Calculated properties

Y2CI2 in R-3m, #166 was studied in r2SCAN+rVV10, where its unit cell volume (hexagonal axes) equals 404.1 Å³, its number of formula units Z equals 3 and its volume per atom equals 26.94 Å³. Within r²SCAN, argyrodite-type Ag7AsS6 is found to have a unit cell volume of 1163 Å³ and a number of atoms in the cell of 56. CsMgI3 in P63/mmc was studied in r²SCAN, where its cell volume (Z = 2) equals 419.8 Å³. Within PET-OMat-S (machine-learned potential), HgBe2STe2 in P3m1, #156 is found to have a unit cell volume (Z = 1) of 142.3 Å³. cinnabar-type mercury(II) telluride was studied in r2SCAN+rVV10, where its unit-cell volume equals 185.0 Å³ and its number of formula units Z equals 3. Within Stillinger-Weber (force field), Cd2ZnSe3 in P3m1 is found to have a volume of the conventional unit cell (6 atoms) of 155.4 Å³. Within r2SCAN+rVV10, Si3B10C in Cm is found to have a unit cell volume (Z = 2) of 268.2 Å³ and a volume per atom of 9.580 Å³. Within optPBE-vdW, GaGePb in R-3m is found to have a unit-cell volume (hexagonal axes) of 536.3 Å³ and a number of atoms in the cell of 18. NaZn3 in Pm-3m, #221 was studied in PBE+D3(BJ), where its conventional cell volume (Z = 1) equals 67.19 Å³ and its volume per atom equals 16.80 Å³. CrIr2V3O12 in Cmm2, #35 was studied in r2SCAN+U, where its unit-cell volume (36 atoms) equals 365.0 Å³. ordered Hf0.5Zr2.5N in C2, #5 was studied in GGA-PBEsol, where its conventional cell volume equals 281.9 Å³ and its number of atoms in the cell equals 16. AgPd(IO3)3 in P-1, #2 was studied in vdW-DF2, where its cell volume V (Z = 2) equals 485.2 Å³ and its volume per atom equals 17.33 Å³. Au2Al2SSe3 in C2 was studied in r²SCAN, where its unit cell volume equals 378.4 Å³ and its number of atoms in the cell equals 16. chalcopyrite cadmium germanium diarsenide in I-42d, #122 was studied in GGA-PBEsol, where its volume of the conventional unit cell equals 399.8 Å³ and its number of atoms in the cell equals 16. Within RPBE, hafnium monosilicide in Cmmm, #65 is found to have a unit-cell volume of 72.22 Å³ and a number of formula units Z of 2. Within r²SCAN, Mn2SeI2 in I-4m2 is found to have a volume of the unit cell of 340.5 Å³ and a number of formula units Z of 2. Within GGA-PBE, HfMoP2 in Imm2, #44 is found to have a cell volume V of 129.8 Å³ and a number of atoms in the cell of 8. NiNbS4 in P-6m2, #187 was studied in r2SCAN+rVV10, where its conventional cell volume (6 atoms) equals 109.8 Å³. Within r²SCAN, ordered Hf0.8Zr0.2C in I4/m, #87 is found to have a unit cell volume of 252.2 Å³ and a number of atoms in the cell of 20. Within GGA-PBEsol, V5Ga in Cmmm, #65 is found to have a conventional cell volume (12 atoms) of 157.3 Å³. 4H-zinc monoselenide was studied in GGA-PBE, where its volume of the conventional unit cell (8 atoms) equals 190.3 Å³ and its volume per atom equals 23.79 Å³. B2NP in P-4m2, #115 was studied in r2SCAN+D4, where its unit-cell volume (Z = 1) equals 34.55 Å³ and its volume per atom equals 8.638 Å³. Ga4Ge3O12 in P-1, #2 was studied in r2SCAN+rVV10, where its unit cell volume (38 atoms) equals 367.1 Å³. Within r2SCAN+U, A-site-ordered perovskite LaCu3Fe4O12 is found to have a unit cell volume of 409.2 Å³, a number of atoms in the cell of 40 and a volume per atom of 10.23 Å³.